Calculated properties

compound & symmetry & functional & enthalpy of formation [eV atom⁻¹] \\
\hline
Ti2V5W5 & P3m1 & r²SCAN & -0.04 \\